{"compound": "Sc2N", "space_group": "P63mc", "method": "r2SCAN", "second-order elastic constant C11 [GPa]": 248, "second-order elastic constant C12 [GPa]": 68.1, "second-order elastic constant C13 [GPa]": 29.4, "second-order elastic constant C33 [GPa]": 200, "second-order elastic constant C44 [GPa]": 22.7}
{"compound": "BaLa4In5", "space_group": "P4/mmm", "method": "r2SCAN", "second-order elastic constant C11 [GPa]": 53.9, "second-order elastic constant C12 [GPa]": 39.8, "second-order elastic constant C13 [GPa]": 38.5, "second-order elastic constant C33 [GPa]": 57.3, "second-order elastic constant C44 [GPa]": 33.9, "second-order elastic constant C66 [GPa]": 36.9}
{"compound": "V-Mo compound V2Mo5", "space_group": "C2/m, #12", "method": "r2SCAN", "second-order elastic constant C11 [GPa]": 430, "second-order elastic constant C12 [GPa]": 152, "second-order elastic constant C13 [GPa]": 177, "second-order elastic constant C22 [GPa]": 455, "second-order elastic constant C23 [GPa]": 151, "second-order elastic constant C33 [GPa]": 432}
{"compound": "barium gold antimonide Ba3Au4Sb2", "space_group": "C2/m, #12", "method": "r2SCAN+rVV10", "second-order elastic constant C44 [GPa]": 24.8, "second-order elastic constant C55 [GPa]": 28.6, "second-order elastic constant C66 [GPa]": 22.0, "second-order elastic constant C15 [GPa]": -9.2, "second-order elastic constant C25 [GPa]": -13.7, "second-order elastic constant C35 [GPa]": -10.2}
{"compound": "manganese oxide Mn4O7", "space_group": "P-1, #2", "method": "r2SCAN+U", "second-order elastic constant C44 [GPa]": 72.1, "second-order elastic constant C55 [GPa]": 98.7, "second-order elastic constant C66 [GPa]": 82.2, "second-order elastic constant C14 [GPa]": 9.1, "second-order elastic constant C15 [GPa]": -11.8, "second-order elastic constant C16 [GPa]": -22.7}
{"compound": "La-Ni-Al compound La3Ni2Al7", "space_group": "R-3m, #166", "method": "r2SCAN", "second-order elastic constant C11 [GPa]": 148, "second-order elastic constant C12 [GPa]": 42.3, "second-order elastic constant C13 [GPa]": 55.6, "second-order elastic constant C33 [GPa]": 151, "second-order elastic constant C44 [GPa]": 59.6, "second-order elastic constant C14 [GPa]": -6.9}
{"compound": "La-Mg-Au-Sn compound La2MgAu4Sn", "space_group": "P-3m1, #164", "method": "r2SCAN", "second-order elastic constant C11 [GPa]": 108, "second-order elastic constant C12 [GPa]": 74.1, "second-order elastic constant C13 [GPa]": 65.2, "second-order elastic constant C33 [GPa]": 108, "second-order elastic constant C44 [GPa]": 21.0, "second-order elastic constant C14 [GPa]": -3.7}
{"compound": "orthorhombic LaGaO3", "space_group": "Pnma", "method": "r2SCAN", "second-order elastic constant C11 [GPa]": 289, "second-order elastic constant C12 [GPa]": 108, "second-order elastic constant C13 [GPa]": 113, "second-order elastic constant C22 [GPa]": 270, "second-order elastic constant C23 [GPa]": 148, "second-order elastic constant C33 [GPa]": 334}
{"compound": "Sc2CrCo3", "space_group": "P63/mmc", "method": "r2SCAN", "second-order elastic constant C11 [GPa]": 215, "second-order elastic constant C12 [GPa]": 110, "second-order elastic constant C13 [GPa]": 58.7, "second-order elastic constant C33 [GPa]": 148, "second-order elastic constant C44 [GPa]": 14.2}
{"compound": "CaCrP2O7", "space_group": "P-1, #2", "method": "r2SCAN+U", "second-order elastic constant C11 [GPa]": 186, "second-order elastic constant C12 [GPa]": 53.8, "second-order elastic constant C13 [GPa]": 40.2, "second-order elastic constant C22 [GPa]": 220, "second-order elastic constant C23 [GPa]": 48.1, "second-order elastic constant C33 [GPa]": 96.3}
{"compound": "niobium indium gallium carbide Nb4InGaC2", "space_group": "P-6m2, #187", "method": "r2SCAN", "second-order elastic constant C11 [GPa]": 311, "second-order elastic constant C12 [GPa]": 84.5, "second-order elastic constant C13 [GPa]": 130, "second-order elastic constant C33 [GPa]": 287, "second-order elastic constant C44 [GPa]": 123}
{"compound": "bismuth zinc scandium oxide BiZn2ScO6", "space_group": "R3, #146", "method": "r2SCAN", "second-order elastic constant C11 [GPa]": 283, "second-order elastic constant C12 [GPa]": 139, "second-order elastic constant C13 [GPa]": 111, "second-order elastic constant C33 [GPa]": 233, "second-order elastic constant C44 [GPa]": 64.7, "second-order elastic constant C14 [GPa]": -1.0}